DFT results

r²SCAN run on Mg3(BO3)2 [R-3c, No. 167] finished: mean electron mass = 0.46 m_e
r2SCAN+U run on MnIn2O4 [Fd-3m] finished: mean electron mass = 0.26 m_e